Calculated properties

With WC, we obtain for neutral Li_i in trigonal TiSi3TaC5 [P3m1, no. 156] (40-atom cell, from the pure elements) (remark: doubtful: it includes the strain energy of another functional's geometry) a formation energy of 0.75 eV.

Calculations on BeGaAlSe4 [I-4] (at 300 K) with r2SCAN yield a lattice thermal conductivity within one 100 nm grain (a) of 6.0 W/(m K), a lattice thermal conductivity within one 100 nm grain (b) of 6.0 W/(m K) and a lattice thermal conductivity within one 100 nm grain (c) of 5.9 W/(m K).